Computed values

crystal & symmetry & theory & result \\
\hline
tetragonal AgIn$_{2}$MnTe$_{4}$ & I-42m & r²SCAN & volume of the unit cell 555.2 Å³; number of atoms in the cell 16 \\
rhombohedral Ag$_{3}$Cl$_{3}$Cs$_{4}$ & R-3m & vdW-DF-cx & volume of the unit cell (hexagonal axes, Z = 3) 1112 Å³ \\
hexagonal CrRu$_{3}$ & P6$_{3}$/mmc & r²SCAN & volume of the unit cell (8 atoms) 107.3 Å³ \\
rhombohedral AgAl & R-3m & LDA & volume of the unit cell (hexagonal axes) 94.91 Å³; number of formula units Z 3; volume per atom 15.82 Å³ \\
Zr3Si & Pm-3m & revPBE & volume of the unit cell (Z = 1) 81.18 Å³ \\
cubic bismuth monoiodide & F-43m & LDA & volume of the unit cell 399.0 Å³; number of atoms in the cell 8; volume per atom 49.87 Å³ \\
cubic ordered Cs$_{0.25}$Rb$_{0.75}$BaZrNbO$_{6}$ & P-43m & r²SCAN & volume of the unit cell (40 atoms) 566.0 Å³ \\
monoclinic lithium tungsten oxide & C2 & r²SCANh & volume of the unit cell 294.8 Å³; number of formula units Z 4; volume per atom 10.53 Å³ \\
trigonal Al$_{2}$Fe$_{9}$Zn & P-3m1 & GGA-PBEsol & volume of the unit cell 139.1 Å³; number of atoms in the cell 12 \\
monoclinic InNa$_{3}$O$_{6}$SnV & C2 & r²SCAN+U & volume of the unit cell (Z = 2) 284.9 Å³ \\
trigonal HMgPRa & P3m1 & PET-MAD-S 1.6+D3(BJ) (machine-learned potential) & volume of the unit cell (Z = 1) 92.43 Å³ \\
RuPtO4 & Cmmm & GGA-PBEsol & volume of the unit cell (12 atoms) 126.7 Å³; volume per atom 10.56 Å³ \\
Ni2Cu3Al5 & Cm & GGA-PBEsol & volume of the unit cell (Z = 2) 262.9 Å³; volume per atom 13.15 Å³ \\
FeRh2Al3 & P4/mmm & OFR2 & volume of the unit cell (Z = 1) 75.08 Å³; volume per atom 12.51 Å³ \\
orthorhombic HgRaSTe & Cmc2$_{1}$ & vdW-DF-cx & volume of the unit cell (16 atoms) 516.3 Å³ \\
vacancy-ordered double perovskite cesium hexabromoplatinate & - & r²SCAN & volume of the unit cell (Z = 4) 1259 Å³ \\
hexagonal PtRu$_{9}$ & P-6m2 & PET-MAD-S 1.6 (machine-learned potential) & volume of the unit cell (10 atoms) 137.0 Å³ \\
monoclinic Ca$_{7}$F$_{48}$LiMg$_{16}$ & P2 & r²SCAN & volume of the unit cell (72 atoms) 930.2 Å³ \\
tetragonal CoCuRu$_{2}$ & P4/mmm & LDA & volume of the unit cell 47.53 Å³; number of formula units Z 1 \\
Hf2PdSi2 & Immm & vdW-DF2 & volume of the unit cell (Z = 2) 176.4 Å³ \\
orthorhombic GeNiPdSi & Pmn2$_{1}$ & PET-OMAD-S (machine-learned potential) & volume of the unit cell (8 atoms) 111.2 Å³ \\
Cd & Fm-3m & vdW-DF-cx & volume of the unit cell (4 atoms) 84.46 Å³ \\
trigonal ordered Cd$_{0.25}$Hg$_{0.25}$Zn$_{0.5}$Se & P3m1 & HSE & volume of the unit cell 209.1 Å³; number of atoms in the cell 8 \\
HfMn2Ni20P6 & Fm-3m & GGA-PBE & volume of the unit cell 1361 Å³; number of formula units Z 4; volume per atom 11.73 Å³ \\